Computed values

MgMoN4W (space group R3m), temperature: 300 | r²SCAN | lattice thermal conductivity along c at 300 K by the Boltzmann equation in r2SCAN 23.29 W/(m K) | rise in the lattice thermal conductivity in r2SCAN at 300 K with one isotope of each element 22.8 %
Hg2Mg3Se5 (space group Imm2), temperature: 300 | r²SCAN | lattice thermal conductivity along c at 300 K by the Boltzmann equation in r2SCAN 1.04 W/(m K)
InNaSb4 (space group Pnma), temperature: 300 | r²SCAN | lattice thermal conductivity along c at 300 K by the Boltzmann equation in r2SCAN 0.30 W/(m K)